DFT results

compound	symmetry	method	volume-specific absorption cross-section σ_abs/V of a small sphere in H₂O (400–700 nm) [μm²/μm³]	volume-specific absorption cross-section σ_abs/V of a small sphere in H₂O (700–1350 nm) [μm²/μm³]
cubic HfZrNiRh	F-43m, no. 216	r2SCAN	19	6.0
orthorhombic TiTa14Nb	Cmmm, no. 65	r2SCAN	19	3.4
hexagonal SrY2Ga6	P6/mmm, no. 191	r2SCAN	15	6.4
tetragonal Nb8Mo	I4/mmm, no. 139	r2SCAN	12	4.5